Simulation summary

compound  space group  system  method  remark  result  expt.
BaGeSe2  #26  -  r2SCAN and r2SCAN+rVV10  signs depend on the cell's orientation  ionic Pockels tensor component r51^ion 2.83 pm/V; ionic Pockels tensor component r13^ion 1.07 pm/V; ionic Pockels tensor component r33^ion 1.24 pm/V; ionic Pockels tensor component r42^ion 0.51 pm/V; ionic Pockels tensor component r23^ion -0.06 pm/V  -
Mg4RhAg  #123  pressure: 3 GPa  r2SCAN  -  N(E) within ~0.2 eV of EF 0.265 states/eV per atom  -
Y6Zn5Ga  #65  -  r2SCAN  -  average Bader volume per Y atom 17.5 Å3; average Bader volume per Zn atom 27.3 Å3; average Bader volume per Ga atom 30.6 Å3  -
LiZnTiWO6  #146  -  r2SCAN+rVV10  the magnetic order is undecided  largest local moment 0.31 μB; saturation magnetization 0.11 T; absolute spin polarisation at the Fermi level 66 %; energy of the lowest non-ferromagnetic order relative to the ferromagnetic state 1.3 meV per magnetic atom  -
Hf2TaMn3  R-3m  -  SCAN  -  N(E) within ~0.2 eV of EF 0.842 states/eV per atom; spin polarization near the Fermi level -37.57 %; largest on-site spin moment 2.232 μB  -
Al2BiAs  #122  -  AMSET without the carriers' screening of phonons (r2SCAN's bands fitted to HSE06's, with spin-orbit coupling)  -  n-type carrier mobility at 600 K computed with AMSET 155 cm²/Vs; AMSET-calculated power factor (PF) at 600 K, maximised over electron concentration 36.6 μW/(cm K²); Seebeck coefficient calculated with AMSET at 600 K and an electron concentration of 10¹⁹ cm⁻³ -351 uV/K; peak n-type ZT at 600 K with an assumed lattice thermal conductivity 1.17; AMSET electron mobility along the second-best axis at 600 K 179 cm²/Vs; electron POP scattering rate at 600 K (undoped crystal) 27.9 per ps  -
amorphous silicon-arsenic-selenium (24 at.% Si, 7 at.% As and 69 at.% Se)  -  -  r2SCAN with HSE06's shift  a learned potential made the glass  real part of the refractive index at 1550 nm 2.214  -
stannite Cu2ZnSiS4  I-42m  -  DD-r2SCANH  -  calculated band gap Eg 2.63 eV  Cu2ZnSiS4 (orthorhombic, wurtzite-derived, Pmn21): band gap = 2.94 eV
Nb2Mo3Ni7P11S2  P3m1  (0001) surface, no spin  r2SCAN  -  surface energy γ 0.05 J/m2  -
SrCaAgSb  #216  -  HSE06  -  volume 29.4 Å3/atom  -
MnFeSi4  #123  -  r2SCAN  -  perceptual lightness L* 72; a* coordinate in CIELAB color space -1; CIELAB chroma C* 2  -
Bi2MnHfS6  C2/m  -  r2SCAN+rVV10  -  largest local moment 4.24 μB; saturation magnetization 0.00 T; energy of the lowest non-ferromagnetic order relative to the ferromagnetic state -16 meV per magnetic atom  -
Y6AgS4  #63  -  r2SCAN  -  elastic stiffness constant C44 34.5 GPa; elastic stiffness constant C55 46.0 GPa; elastic stiffness constant C66 66.6 GPa  -
Li3Mg2AuO6  #12  -  r2SCAN  -  effective mass mn* for electrons 5° away from [101] 0.98 m_0; electron effective mass along [010] 3.5 m_0; effective mass mn* for electrons 5° away from [10−1] 8.1 m_0  -
Nb2VO7  P21/c  -  r2SCAN+U+rVV10  the magnetic order is undecided  largest local moment 0.84 μB; saturation magnetization 0.10 T; energy of the lowest non-ferromagnetic order relative to the ferromagnetic state 0.0 meV per magnetic atom  -
rock-salt CeN  -  -  HSE06  -  calculated band gap Eg 0.00 eV  band gap = 0 eV (a metal, no gap)
LaMg11In  #12  -  r2SCAN  -  average Bader charge of La 1.12 e; average Bader charge of Mg 0.72 e; average Bader charge of In -4.57 e  -
Zn2SnGeP4  #82  -  r2SCAN  -  electron density-of-states effective mass 0.44 m_0; conduction band effective density of states Nc at 300 K 7.4e+18 cm^-3; CB1–CB2 separation 0.22 eV; effective mass of a hole (m*h) 0.41 m_0; density-of-states mass md* for holes 1.4 m_0; valence band effective density of states Nv at 300 K 4e+19 cm^-3  -
LiTl3Ce2S6  C2/m  -  r2SCAN+rVV10  -  electron density-of-states effective mass 29 m_0; conduction band effective density of states Nc at 300 K 4e+21 cm^-3; CB1–CB2 separation 0.00 eV; effective mass of a hole (m*h) 0.94 m_0; density-of-states mass md* for holes 1.1 m_0; valence band effective density of states Nv at 300 K 2.9e+19 cm^-3  -
Sr2Ti2RuN5  Immm  -  r2SCAN  -  modulus of rigidity (G) 74 GPa; modulus of elasticity in tension 192 GPa  -
Ni2C  #189  -  AM05  doubtful: it includes the strain energy of another functional's geometry  E_f 0.30 eV atom⁻¹  -
crystalline Au in contact with amorphous ZrO2  -  -  r2SCAN  a learned potential made the glass; this method failed its lab check  EWF 4.912 eV  -
R-3m RbPrSe2(0001) on P-43m Cu3VSe4(110), fit 2  -  -  r2SCAN+rVV10 with HSE06 band edges  4f levels left out  barrier height for holes going from RbPrSe2 to Cu3VSe4 0.00999 eV; barrier height for electrons going from Cu3VSe4 to RbPrSe2 0.828 eV  -
V2C  P-3m1  -  PET-MAD-S 1.6 (machine-learned potential)  -  E_f -0.60 eV atom⁻¹  V2C (phase not stated): formation enthalpy = -147.5 kJ/mol (298 K)